Calculated properties

| Formula | Space group | System | Method | Result |
|---|---|---|---|---|
| rhombohedral Zr<sub>2</sub>Se<sub>2</sub>S | #166 | - | r2SCAN+rVV10, with independent particles | k<sub>film</sub>(365 nm) 1.77; n<sub>film</sub>(365 nm) 3.02 |
| monoclinic V<sub>2</sub>TiSe<sub>4</sub> | #12 | - | r2SCAN shifted to the HSE06 gap | long-wavelength refractive index 4.67; electronic dielectric constant 21.8; index of refraction at 589 nm 2.80; birefringence in the long-wavelength limit 1.043; optical birefringence at 589 nm 0.995; threshold energy for direct absorption of 1 per micrometer 0.69 eV |
| rhombohedral Pd<sub>4</sub>Lu<sub>3</sub> | #148 | - | r2SCAN | shear modulus of elasticity 29 GPa; tensile modulus 79 GPa |
| orthorhombic Cr<sub>2</sub>Te<sub>2</sub>BrCl | #25 | - | HSE06 | theoretical bandgap energy 0.0 eV |
| tetragonal CdZr<sub>2</sub> | #139 | - | r2SCAN | bare intraband plasma frequency ħω_p 4.15 eV; minimum unscreened ħω_p over polarizations 3.89 eV; position of the lowest plasmon resonance 13.39 eV; plasmonic quality factor −ε<sub>1</sub>/ε<sub>2</sub> at 633 nm 0.14; solar-weighted absorptance of an optically thick sample 40 %; light transmittance τ<sub>v</sub> of a 10 nm layer 23 % |
| trigonal NpInLiCl<sub>6</sub> | #163 | - | r2SCAN+rVV10 | ΔE<sub>f</sub> -1.9 eV/atom |
| VCrCoGa | F-43m | - | r2SCAN + spin-orbit coupling | spin-only magnetisation 0.23 T |
| orthorhombic In<sub>2</sub>SrSe<sub>2</sub>S<sub>2</sub> | #66 | electrons in the conduction band | HSE06 + spin-orbit coupling | thermopower S with 1e+18 carriers/cm³ at 300 K -332 μV/K; thermopower S with 1e+19 carriers/cm³ at 300 K -157 μV/K; thermopower S with 1e+20 carriers/cm³ at 300 K -99 μV/K |
| rhombohedral Sn<sub>2</sub>Pd<sub>4</sub>MgSr(11-20) surface | #166 | 4.5 Å film | HSE06 | theoretical bandgap energy 0.0 eV |
| Mg12In3Sn | P4/mmm | - | r2SCAN | ΔE<sub>f</sub> -0.1 eV/atom |
| Na2VBr4 | Cmmm | - | r2SCAN+U+rVV10 | T<sub>ord</sub> (mean field) 12 K; Weiss temperature 12 K; spin-wave bandwidth 4.5 meV |
| monoclinic AlPd<sub>2</sub>S<sub>3</sub> | #8 | - | PET-MAD-S 1.6 (machine-learned potential) | Debye temperature (elastic) 307.4 K |